When the Hf-In-Al compound Hf$_5$In$_2$Al (I4/mmm, No. 139) is calculated with r²SCAN, the elastic constant (C11) is 144 GPa, the elastic constant (C12) is 113 GPa, the elastic constant (C13) is 71.0 GPa, the elastic constant (C33) is 175 GPa, the elastic constant (C44) is 78.5 GPa and the elastic constant (C66) is 79.0 GPa.

When Co₂ZnB (P-6m2) is calculated with r²SCAN, the net moment is 0.44 μB/atom.

We ran GGA-PBEsol on Cu$_3$NbSe$_3$Te (R3m, No. 160) and found that its bulk modulus is 40 GPa.

We ran r²SCAN on Ir$_6$In$_5$B$_2$ (iridium indium boride) (P-62m, No. 189) and found that its states at the Fermi level per eV per atom of its element (Ir 5d) is 0.84, its states at the Fermi level per eV per atom of its element (In 5s) is 0.051, its states at the Fermi level per eV per atom of its element (In 5p) is 0.19 and its states at the Fermi level per eV per atom of its element (B 2p) is 0.19.

When an O self-interstitial (O$_{i}$) in Te$_2$O$_3$F$_2$ (P-1, No. 2) (in the growth that favours it most) is calculated with r2SCAN+rVV10 with HSE06 band edges, the formation energy with Fermi level at valence band top (charge +2) is -0.01 eV and the formation energy with Fermi level at valence band top (charge -1) is 5.32 eV.

We ran GGA-PBEsol on TaSi5C6 (P3m1) and found that its energy of formation is -0.13 eV/atom.

We ran r²SCAN on La$_2$MgRh$_4$As$_3$ (lanthanum magnesium rhodium arsenide) (P-4m2, No. 115) and found that its field gradient Vzz (La) is 5.00 ×10²¹ V/m², its field gradient's asymmetry (La) is 0.15, its quadrupole coupling size (La) is 24.9 MHz, its highest NQR line (La) is 5.32 MHz, its field gradient Vzz (Mg) is -0.24 ×10²¹ V/m² and its field gradient's asymmetry (Mg) is 0.00.

We ran r2SCANh on PbTiO$_3$ (lead titanate) (R3m, No. 160) and found that its calculated least direct gap is 3.46 eV, its calculated band gap with spin-orbit coupling is 3.30 eV and its density is 8.09 g/cm³. Measurements on PbTiO3 (macedonite, tetragonal, P4mm) find a density of 7.82 g/cm³ (natural mineral).